With r2SCAN, we obtain for Co2WGe3 [P-4m2] a formation energy of -0.06 eV/atom.
Calculations on ordered Mg$_{0.875}$Hg$_{0.125}$O [R-3m] with r2SCAN yield a formation energy of -2.65 eV/atom.
Calculations on SrCa$_{2}$NAs [P4/mmm] with HSE06 yield a formation energy of -1.07 eV/atom.
Calculations on rubidium auride [F-43m] with HSE06+D3 yield a formation energy of 0.18 eV/atom.
Calculations on CsPbAs [R3m] with r²SCAN+rVV10 yield a formation energy of -0.48 eV/atom.
Calculations on TiRuIrPt [Pmmm] with r2SCAN yield a formation energy of -0.70 eV/atom.
With r2SCAN, we obtain for HfTiNbPd [P4mm] a formation energy of -0.33 eV/atom.
Calculations on Zr$_{2}$WReS$_{8}$ [Pmm2] with r²SCAN-L (remark: doubtful: it includes the strain energy of another functional's geometry) yield a formation energy of -1.08 eV/atom.